{"compound": "cubic BP(110)/α-CdP2(100)", "method": "r2SCAN+rVV10 with HSE06 band edges", "ΔEv (film relative to the substrate) [eV]": 0.43, "ΔEc (film relative to the substrate) [eV]": 0.26}